Compound & Symmetry & Method & Result \\
\hline
AgCo & P-6m2 & GGA-PBEsol & unit cell volume (2 atoms) 27.56 Å³ \\
PtSiZr & Pnma & MACE-MPA-0 (machine-learned potential) & unit cell volume (12 atoms) 199.1 Å³ \\
Br$_2$Ga$_2$GeSe$_2$ & R-3m & r2SCAN+rVV10 & unit cell volume (hexagonal axes, 21 atoms) 553.8 Å³ \\
MoAu4 & I4/m & vdW-DF2 & unit cell volume 195.0 Å³; number of atoms in the cell 10 \\
Sr2ZnPbS4 & P2/m & GGA-PBEsol & unit cell volume (Z = 1) 191.3 Å³ \\
Al$_6$La$_2$NiSi$_4$ & R-3m & r²SCAN & unit cell volume (hexagonal axes) 785.1 Å³; number of atoms in the cell 39 \\
AgMgSn & I4mm & PET-MAD-S 1.6 (machine-learned potential) & unit cell volume (6 atoms) 125.7 Å³ \\
SSeW & Cm & GFN1-xTB (tight binding) & unit cell volume 429.5 Å³; number of atoms in the cell 24; volume per atom 17.90 Å³ \\